Calculated properties

With DFT-r2SCAN, we obtain for Sc2Au3Al5 (Cmc21) a ħω_p of 3.34 eV, a √⟨v_F²⟩ of 5.16 ×10⁵ m/s, a ρ·λ of 24.0 ×10⁻¹⁶ Ω m², a lowest plasma frequency ωp of 1.61 eV, a ħω_p (max) of 4.78 eV and a ρ × λ (best axis) of 11.8 ×10⁻¹⁶ Ω m².
With DFT-r2SCAN, we obtain for Y2Cu2Au (C2/m, no. 12) a ħω_p of 3.62 eV, a √⟨v_F²⟩ of 4.15 ×10⁵ m/s, a ρ·λ of 16.9 ×10⁻¹⁶ Ω m², a lowest plasma frequency ωp of 2.62 eV, a ħω_p (max) of 4.58 eV and a ρ × λ (best axis) of 10.9 ×10⁻¹⁶ Ω m².
Calculations on Y5InSn2 (I4/mcm) with DFT-r2SCAN yield a ħω_p of 1.61 eV, a √⟨v_F²⟩ of 2.42 ×10⁵ m/s, a ρ·λ of 51.7 ×10⁻¹⁶ Ω m², a lowest plasma frequency ωp of 1.53 eV, a ħω_p (max) of 1.65 eV and a ρ × λ (best axis) of 49.3 ×10⁻¹⁶ Ω m².
Calculations on Sc3Pt2Ga3 (P-62m, no. 189) with DFT-r2SCAN yield a ħω_p of 4.17 eV, a √⟨v_F²⟩ of 4.82 ×10⁵ m/s, a ρ·λ of 15.0 ×10⁻¹⁶ Ω m², a lowest plasma frequency ωp of 2.80 eV, a ħω_p (max) of 6.05 eV and a ρ × λ (best axis) of 7.68 ×10⁻¹⁶ Ω m².
With DFT-r2SCAN, we obtain for Ti6PtZn (Pm-3) a ħω_p of 2.06 eV, a √⟨v_F²⟩ of 1.56 ×10⁵ m/s and a ρ·λ of 19.9 ×10⁻¹⁶ Ω m².
Calculations on CuAg5Zn2 (Amm2, no. 38) with DFT-r2SCAN yield a ħω_p of 7.78 eV, a √⟨v_F²⟩ of 11.8 ×10⁵ m/s, a ρ·λ of 10.3 ×10⁻¹⁶ Ω m², a lowest plasma frequency ωp of 7.22 eV, a ħω_p (max) of 8.79 eV and a ρ × λ (best axis) of 8.36 ×10⁻¹⁶ Ω m².
Calculations on Sc2MnAl3 (R-3m, no. 166) with DFT-r2SCAN yield a ħω_p of 2.59 eV, a √⟨v_F²⟩ of 2.83 ×10⁵ m/s, a ρ·λ of 22.7 ×10⁻¹⁶ Ω m², a lowest plasma frequency ωp of 2.36 eV, a ħω_p (max) of 3.00 eV and a ρ × λ (best axis) of 18.3 ×10⁻¹⁶ Ω m².
Calculations on CaNi5Si2 (Immm, no. 71) with DFT-r2SCAN yield a ħω_p of 3.83 eV, a √⟨v_F²⟩ of 3.77 ×10⁵ m/s, a ρ·λ of 13.9 ×10⁻¹⁶ Ω m², a lowest plasma frequency ωp of 2.87 eV, a ħω_p (max) of 5.03 eV and a ρ × λ (best axis) of 8.23 ×10⁻¹⁶ Ω m².
With DFT-r2SCAN, we obtain for Hf2Co2In (Immm) a ħω_p of 3.41 eV, a √⟨v_F²⟩ of 3.74 ×10⁵ m/s, a ρ·λ of 17.7 ×10⁻¹⁶ Ω m², a lowest plasma frequency ωp of 2.72 eV, a ħω_p (max) of 3.83 eV and a ρ × λ (best axis) of 14.5 ×10⁻¹⁶ Ω m².
With DFT-r2SCAN, we obtain for Li4Si2H (Cmmm, no. 65) a ħω_p of 3.71 eV, a √⟨v_F²⟩ of 9.14 ×10⁵ m/s, a ρ·λ of 33.5 ×10⁻¹⁶ Ω m², a lowest plasma frequency ωp of 1.91 eV, a ħω_p (max) of 5.09 eV and a ρ × λ (best axis) of 18.6 ×10⁻¹⁶ Ω m².
With DFT-r2SCAN, we obtain for Rh4PtZn2Sn (P4/mmm, no. 123) a ħω_p of 2.50 eV, a √⟨v_F²⟩ of 2.96 ×10⁵ m/s, a ρ·λ of 26.4 ×10⁻¹⁶ Ω m², a lowest plasma frequency ωp of 2.49 eV, a ħω_p (max) of 2.54 eV and a ρ × λ (best axis) of 23.2 ×10⁻¹⁶ Ω m².
Calculations on V9Mn2 (C2/m, no. 12) with DFT-r2SCAN yield a ħω_p of 4.79 eV, a √⟨v_F²⟩ of 3.26 ×10⁵ m/s, a ρ·λ of 7.90 ×10⁻¹⁶ Ω m², a lowest plasma frequency ωp of 4.45 eV, a ħω_p (max) of 5.04 eV and a ρ × λ (best axis) of 7.05 ×10⁻¹⁶ Ω m².